{"formula": "Li4Sr3SnGeN6", "sg": "Cm", "xc": "HSE06+BSE", "refractive index at 589 nm with excitons": 2.537}
{"formula": "α-Si3N4", "sg": "P31c", "case": "+4.5% biaxial strain in the (11-20) plane, other dimensions held", "xc": "HSE06+BSE", "refractive index at 589 nm with excitons": 2.142, "measured": "unstrained Si3N4 (α, P31c): refractive index 2.1 (single crystal)"}
{"formula": "AlGa3Mg2O8", "sg": "No. 160", "xc": "HSE06+BSE", "refractive index at 589 nm with excitons": 1.933}
{"formula": "Hf2CaBaO6", "sg": "No. 225", "xc": "HSE06+BSE", "refractive index at 589 nm with excitons": 2.154}
{"formula": "alpha-gallium(III) nitride", "case": "-1.2% uniaxial strain along [11-20]", "xc": "G0W0+BSE", "refractive index at 589 nm with excitons": 2.489, "measured": "unstrained GaN (wurtzite, P63mc): refractive index 2.33 (visible range)"}
{"formula": "ilmenite-type magnesium metagermanate", "case": "+0.5% uniaxial strain along [0001]", "xc": "HSE06+BSE", "refractive index at 589 nm with excitons": 1.922, "measured": "unstrained MgGeO3 (phase not stated): refractive index 1.759 (at 589 nm, greatest principal value)"}
{"formula": "SnZrRa2O6", "sg": "No. 225", "case": "+2% biaxial strain in the (001) plane", "xc": "HSE06+BSE", "refractive index at 589 nm with excitons": 2.208}
{"formula": "Al2InP3", "sg": "No. 156", "case": "-0.5% biaxial strain in the (0001) plane", "xc": "HSE06+BSE", "refractive index at 589 nm with excitons": 3.292}
{"formula": "Zn2InGa3O8", "sg": "R-3m", "xc": "HSE06+BSE", "refractive index at 589 nm with excitons": 2.041}
{"formula": "CdPb2Br6", "sg": "No. 162", "xc": "HSE06+BSE", "refractive index at 589 nm with excitons": 2.486}